{"formula": "KInS", "sg": "P21/m", "case": "+2% biaxial strain in the (001) plane", "xc": "HISS+SOC", "theoretical band-gap energy [eV]": 1.57}